Computed values

cubic GeTe(111) with a Cs$_{2}$SnCl$_{6}$(111) overlayer / r²SCAN+rVV10 with HSE06 band edges / valence-band offset (film minus the substrate): -3.57 eV / conduction-band offset (film minus the substrate): 0.0678 eV
monoclinic HfZrO$_{4}$(001) [ferroelectric hafnia (100)] with a ScAlN$_{2}$(010) [wurtzite (10-10)] overlayer / r²SCAN+rVV10 with HSE06 band edges / valence-band offset (film minus the substrate): 2.00 eV / conduction-band offset (film minus the substrate): 0.491 eV
F-43m CdSe(110) on P4/nmm LaCuOSe(100) / r²SCAN+rVV10 with HSE06 band edges / valence-band offset (film minus the substrate): -1.06 eV / conduction-band offset (film minus the substrate): -2.29 eV
Cc Cu2SnS3(010) on F-43m GaAs(110) / r²SCAN+rVV10 with HSE06 band edges / valence-band offset (film minus the substrate): 0.0731 eV / conduction-band offset (film minus the substrate): -0.630 eV
LiZnN(110) with a B(11-20) overlayer / r²SCAN+rVV10 with HSE06 band edges / valence-band offset (film minus the substrate): 1.69 eV / conduction-band offset (film minus the substrate): 1.84 eV
ZnSiAs$_{2}$(110) with a Si$_{3}$Ge(112) [diamond structure (110)] overlayer / HSE06 hybrid DFT (remark: not checked against measurements) / valence-band offset (film minus the substrate): 0.32 eV / conduction-band offset (film minus the substrate): -0.53 eV
TiS$_{2}$(0001) with a tetragonal GeO$_{2}$(100) overlayer / r²SCAN+rVV10 with HSE06 band edges / valence-band offset (film minus the substrate): -2.95 eV / conduction-band offset (film minus the substrate): 0.187 eV
Sb$_{2}$S$_{3}$(100) with a Pb$_{2}$O$_{3}$(100) overlayer / r²SCAN+rVV10 with HSE06 band edges / valence-band offset (film minus the substrate): -1.30 eV / conduction-band offset (film minus the substrate): -1.10 eV
LiF(100) with a HfS$_{3}$(001) overlayer / r²SCAN+rVV10 with HSE06 band edges / valence-band offset (film minus the substrate): 2.80 eV / conduction-band offset (film minus the substrate): -7.11 eV
CuAlS$_{2}$(103) with a CuBSe$_{2}$(103) overlayer / r²SCAN+rVV10 with HSE06 band edges (remark: not checked against measurements) / valence-band offset (film minus the substrate): 0.90 eV / conduction-band offset (film minus the substrate): 0.11 eV
SrCl$_{2}$(110) with an AgInSe$_{2}$(110) overlayer / r²SCAN+rVV10 with HSE06 band edges / valence-band offset (film minus the substrate): 2.61 eV / conduction-band offset (film minus the substrate): -3.16 eV
I-43m Li3NbO4(110) on P63/mmc AgAlO2(10-10) / r²SCAN+rVV10 with HSE06 band edges / valence-band offset (film minus the substrate): -1.40 eV / conduction-band offset (film minus the substrate): 1.21 eV
tetragonal GeO$_{2}$(110) with a GaSb(110) overlayer / r²SCAN+rVV10 with HSE06 band edges / valence-band offset (film minus the substrate): 3.58 eV / conduction-band offset (film minus the substrate): 0.448 eV
Fm-3m Li2S(111) on Pnma SnSe(100) / r²SCAN+rVV10 with HSE06 band edges / valence-band offset (film minus the substrate): -1.02 eV / conduction-band offset (film minus the substrate): 2.32 eV
AgAlTe$_{2}$(110) with a GaSb(110) overlayer / HSE06 hybrid DFT (remark: not checked against measurements) / valence-band offset (film minus the substrate): 0.82 eV / conduction-band offset (film minus the substrate): -0.49 eV
WS$_{2}$(0001) with a SnS$_{2}$(0001) overlayer / r²SCAN+rVV10 with HSE06 band edges / valence-band offset (film minus the substrate): -1.82 eV / conduction-band offset (film minus the substrate): -1.04 eV
Cu$_{2}$CdGeS$_{4}$(110) with a PtS(110) overlayer / r²SCAN+rVV10 with HSE06 band edges / valence-band offset (film minus the substrate): 0.306 eV / conduction-band offset (film minus the substrate): 0.175 eV
GeS(100) with a LiZnN(110) overlayer / r²SCAN+rVV10 with HSE06 band edges / valence-band offset (film minus the substrate): 0.22 eV / conduction-band offset (film minus the substrate): 0.43 eV
BaSe$_{3}$(001) with a PbTe(100) overlayer / r²SCAN+rVV10 with HSE06 band edges / valence-band offset (film minus the substrate): 1.37 eV
hexagonal Si$_{3}$N$_{4}$(10-10) with a ZnSe(110) overlayer / r²SCAN+rVV10 with HSE06 band edges / valence-band offset (film minus the substrate): 0.85 eV / conduction-band offset (film minus the substrate): -2.60 eV
cubic GaN(110) with a PtS(101) overlayer / r²SCAN+rVV10 with HSE06 band edges / valence-band offset (film minus the substrate): 0.87 eV / conduction-band offset (film minus the substrate): -0.56 eV
Te$_{2}$SO$_{7}$(010) with a BaHfN$_{2}$(001) overlayer / r²SCAN+rVV10 with HSE06 band edges / valence-band offset (film minus the substrate): 2.13 eV / conduction-band offset (film minus the substrate): -0.55 eV
RuTe$_{2}$(110) with a CsICl$_{2}$(10-11) overlayer / r²SCAN+rVV10 with HSE06 band edges / valence-band offset (film minus the substrate): -1.13 eV / conduction-band offset (film minus the substrate): 1.38 eV
RuS$_{2}$(100) with a Rb$_{2}$HgO$_{2}$(001) overlayer / r²SCAN+rVV10 with HSE06 band edges / valence-band offset (film minus the substrate): 1.15 eV / conduction-band offset (film minus the substrate): 2.80 eV
BeTe(110) with a CdCl$_{2}$(0001) overlayer / r²SCAN+rVV10 with HSE06 band edges / valence-band offset (film minus the substrate): -3.32 eV / conduction-band offset (film minus the substrate): -0.841 eV
R3m BaTiO3(11-20) on Cmc21 ZrGeTe4(010) / r²SCAN+rVV10 with HSE06 band edges / valence-band offset (film minus the substrate): -2.60 eV / conduction-band offset (film minus the substrate): 0.43 eV
BaSe(100) with a LiCl(100) overlayer / r²SCAN+rVV10 with HSE06 band edges / valence-band offset (film minus the substrate): -2.31 eV / conduction-band offset (film minus the substrate): 2.92 eV
ferroelectric orthorhombic HfO$_{2}$(110) with an YFeO$_{3}$(100) overlayer / r²SCAN+rVV10 with HSE06 band edges / valence-band offset (film minus the substrate): 1.06 eV / conduction-band offset (film minus the substrate): -1.35 eV
Pm-3m SrMnO3(100) on I4/mmm SrO2(001) / r²SCAN+rVV10 with HSE06 band edges / valence-band offset (film minus the substrate): -0.634 eV / conduction-band offset (film minus the substrate): -3.39 eV
CuInS$_{2}$(110) with a NaCl(110) overlayer / r²SCAN+rVV10 with HSE06 band edges / valence-band offset (film minus the substrate): -3.08 eV / conduction-band offset (film minus the substrate): 2.42 eV
LaSF(001) with a SrTiO$_{3}$(100) overlayer / r²SCAN+rVV10 with HSE06 band edges / valence-band offset (film minus the substrate): -0.133 eV / conduction-band offset (film minus the substrate): 0.849 eV
LiF(100) with a CrSBr(001) overlayer / r²SCAN+rVV10 with HSE06 band edges / valence-band offset (film minus the substrate): 2.35 eV / conduction-band offset (film minus the substrate): -7.76 eV